crystal	symmetry	functional	result
MnFe3	P-6m2	DFT (PBEsol)	cell volume V 40.20 Å³; number of formula units Z 1
Co3Pd5	No. 123	EAM (force field)	cell volume V (Z = 1) 108.5 Å³; volume per atom 13.57 Å³
Ga3AlAsSb3	No. 156	DFT (PBE)	cell volume V 228.1 Å³; number of formula units Z 1
ScZr4Zn	No. 65	DFT (PBEsol)	cell volume V 250.2 Å³; number of formula units Z 2; volume per atom 20.85 Å³
Mo4N3	No. 139	DFT (PBEsol)	cell volume V (14 atoms) 150.5 Å³
NbMo2Se2S4	No. 160	r2SCAN+rVV10	cell volume V (hexagonal axes) 523.0 Å³; number of atoms in the cell 27
Mg2CdZn2Se5	No. 160	r2SCAN meta-GGA	cell volume V (hexagonal axes) 759.3 Å³; number of formula units Z 3
pyrite-type RhSe2	Pa-3	r2SCAN+rVV10	cell volume V 218.8 Å³; number of atoms in the cell 12; volume per atom 18.23 Å³
Cs2Sc6Te9	No. 189	r2SCAN+rVV10	cell volume V (17 atoms) 566.4 Å³; volume per atom 33.32 Å³
LiAlSnS4	I-4	SevenNet-l3i5 (machine-learned potential)	cell volume V (14 atoms) 336.4 Å³
BaGa	No. 139	r2SCAN meta-GGA	cell volume V (Z = 8) 514.0 Å³
Hf6C5N	No. 12	DFT-LDA	cell volume V 284.1 Å³; number of atoms in the cell 24